r2SCAN gives HfFeB4 (space group Pbam) a Hf 5d contribution to N(EF) in states per eV per Hf atom of 0.23, a Fe 3d contribution to N(EF) in states per eV per Fe atom of 0.87 and a B 2p contribution to N(EF) in states per eV per B atom of 0.083.

r2SCAN+rVV10 with HSE06 band edges gives the CuZn(110)/β-gallia-structured Al2O3(100) interface an n-type SBH of 3.00 eV.